| Formula | Symmetry | System | Functional | Result |
|---|---|---|---|---|
| rhombohedral Al₇S₁₀ | R32 | holes | r2SCAN + SOC | S at carrier concentration 1e+18 cm⁻³ and T = 300 K 698 μV/K; S at carrier concentration 1e+19 cm⁻³ and T = 300 K 500 μV/K; S at carrier concentration 1e+20 cm⁻³ and T = 300 K 300 μV/K; S at carrier concentration 1e+21 cm⁻³ and T = 300 K 87 μV/K |
| rhombohedral ordered PbGeS₁.₅Se₀.₅ | R3̄m | - | r2SCAN meta-GGA | ΔHf -0.39 eV per atom |